We ran r2SCAN+rVV10 on a VN(100)/CuGaO2(01-12) stack and found that its minimum interfacial distance is 2.00 angstrom and its interfacial dipole is -0.647 eV.
When Ta2La2SrN6 (space group I4/mmm) (temp. 300 K) is calculated with r²SCAN, the a-axis phonon thermal conductivity κ_ph is 6.6 W m⁻¹ K⁻¹, the lattice thermal conductivity κ_l in the b direction is 6.6 W m⁻¹ K⁻¹ and the lattice thermal conductivity along the c axis is 2.4 W m⁻¹ K⁻¹.
When Zn8Ni4Sr (space group I4/mmm) is calculated with r²SCAN, the EFG V_zz (Sr) is 5.74 ×10²¹ V/m², the EFG asymmetry parameter η at the Sr site is 0.00, the absolute value of the nuclear quadrupole coupling constant of strontium is 42.3 MHz, the highest pure quadrupole resonance frequency of strontium is 7.05 MHz, the EFG V_zz (Ni) is -3.54 ×10²¹ V/m² and the EFG asymmetry parameter η at the Ni site is 0.12.
We ran r²SCAN on BaIrB (space group Cmce) and found that its average Bader volume per Ba atom is 26.4 Å³, its average Bader volume per Ir atom is 26.7 Å³ and its average Bader volume per B atom is 11.6 Å³.
We ran r²SCAN on Ni6B2As (space group Immm) and found that its nickel 3d density of states at the Fermi energy per eV per nickel atom is 0.59, its boron 2p density of states at the Fermi energy per eV per boron atom is 0.26, its arsenic 4s density of states at the Fermi energy per eV per arsenic atom is 0.053 and its arsenic 4p density of states at the Fermi energy per eV per arsenic atom is 0.31.
When WBa2S5 (space group I4mm) is calculated with r2SCAN+rVV10, the formation energy is -1.5 eV per atom.
When In3AsSe3 (space group Pmn21) is calculated with HSE06 + spin-orbit coupling, the S (undoped, 600 K) is -636 μV/K and the S (undoped, 900 K) is -435 μV/K.
When Rb2SiH6 (space group Fm-3m) is calculated with BLYP, the volume is 16 Å3/atom.